First-principles data

| Compound | Space group | Method | Volume of the unit cell (hexagonal axes, Z = 3) [Å³] |
|---|---|---|---|
| RbTaF6 | R-3 | DFT-r2SCAN | 389.5 |